Simulation summary

We ran DFT (PBEsol) on Hf3RhCo2 (P4/mmm, #123) and found that its cell volume V is 93.98 Å³ and its number of formula units Z is 1. When FeCoNi2B2 (Fmm2, #42) is calculated with MACE-MPA-0 (machine-learned potential), the unit cell volume (Z = 4) is 211.1 Å³. When Li2SrGeSe2S2 (Fmm2, #42) is calculated with r²SCAN+SOC, the unit-cell volume (Z = 4) is 722.8 Å³. We ran OFR2 on Mg2ZnNiO4 (Cmmm, #65) (remark: not the ground state) and found that its unit cell volume (Z = 2) is 148.4 Å³. We ran DFT (PBE) on InGa2Sb3 (P63mc, #186) and found that its unit-cell volume is 386.1 Å³ and its number of formula units Z is 2. When Sr4Al6WO16 (I-4, #82) is calculated with DFT (r2SCAN), the cell volume V (Z = 2) is 852.7 Å³. When La3InC (Pm-3m) is calculated with LAK, the unit cell volume (5 atoms) is 152.2 Å³ and the volume per atom is 30.43 Å³. When Cd2HgTe3 (Imm2, #44) is calculated with Stillinger-Weber (force field), the unit cell volume is 406.6 Å³ and the number of formula units Z is 2.